DFT results

monoclinic In5PN2Sb2 (C2/m) / PET-OMat-S (machine-learned potential) (remark: without LO-TO splitting) / highest phonon wavenumber at q = 0 (without LO–TO splitting) 369 cm-1
rhombohedral BaSr3I8 (R-3m) / r²SCAN+rVV10 / ΔE_hull 40 meV atom⁻¹ / cohesive energy (E_coh) 3.58 eV per atom / mass per unit volume 4.18 g/cm^3 / heat of formation with spin-orbit effects included -1.925 eV per atom
F-43m BN(110) on Ia-3 Y2O3(110) / r²SCAN+rVV10 / interface separation energy 1.88 J/m2 / closest atomic contact across the interface 1.47 Å / dipole-induced potential shift at the interface 3.14 eV
La8Bi5Sb (I-4) / r²SCAN+rVV10 / lanthanum 5d occupation number per atom 2.1 / DOS-weighted average of E − EF over occupied La 5d states -2.05 eV / lanthanum 4f occupation number per atom 0.1 / DOS-weighted average of E − EF over occupied La 4f states -1.66 eV / bismuth 6s occupation number per atom 1.6 / DOS-weighted average of E − EF over occupied Bi 6s states -10.94 eV
Ce2NbReN6 (P21/c) / r2SCAN meta-GGA / theoretical energy gap 0.00 eV
γ-Ge3N4 (Fd-3m), Sb at the Ge position (SbGe), position 16d, fractional coordinates 0.5, 0.5, 0.5, host decomposition products as chemical reservoirs / r²SCAN with HSE06 band edges / midgap formation energy 1.53 eV
monoclinic Gd2GeO5 (P2_1/c), absolute temperature 300 K / r2SCAN meta-GGA / size of cubic forces relative to harmonic forces in per cent for classical thermal motion 15 / percentage share of four-phonon interactions in the scattering of heat-conducting phonons 10 / coherences' conductivity κC as a percentage of total lattice thermal conductivity 22
tetragonal PtS (P4_2/m), interstitial Pt (Pt_{i}) / r²SCAN with HSE06 band edges (remark: further charges may be stable) / zero-phonon line for electron capture in charge state +2 0.79 eV / relaxation energy for electron capture in charge state +2 0.11 eV / average phonon energy for electron capture in charge state +2 21 meV / lower limit of the Huang-Rhys parameter for electron capture at q = +2 5.0 / classical barrier height Eb for radiationless electron capture at defect charge +2 1.08 eV / emission peak energy for radiative electron capture in charge state +2 0.68 eV
trigonal Ta2NiSe4 (P-3m1) / r²SCAN+rVV10 / mass per unit volume 9.22 g/cm^3 / E_compound − E_competing phases 89 meV atom⁻¹ / cohesive energy (E_coh) 5.36 eV per atom / density of states at the Fermi energy 0.41 per eV per atom
monoclinic Cs2SrNb2O7 (C2/m) / r2SCAN meta-GGA / formation energy per atom -2.84 eV per atom
hexagonal Na2Cu2TeSe (P-6m2) / r2SCAN meta-GGA / EFG Vzz (Se) -14.2 ×10²¹ V/m² / EFG asymmetry (Se) 0.00
Y10RuAl3 (P63/mmc) / r2SCAN meta-GGA / average interband ε₂ between 800 and 2500 nm 36